Simulation summary

| crystal | space group | theory | E$_{form}$ [eV/atom] |
|---|---|---|---|
| KAgPu2S4 | Cmcm | r²SCAN | -1.70 |